formula & symmetry & theory & me* [m_e] \\
\hline
triclinic Fe2HBr6 & P-1 & r2SCAN+U+rVV10 & 43.00 \\